When Pb2HgO2Cl2 (C2/m) is calculated with r²SCAN+rVV10, the theoretical direct gap Eg^dir is 2.72 eV and the theoretical Eg^SOC is 2.39 eV. We ran r²SCAN+U on orthorhombic CsAgFeF6 (Pnma) and found that its Vzz(Fe) is 4.64 ×10²¹ V/m² and its ηQ(Fe) is 0.39.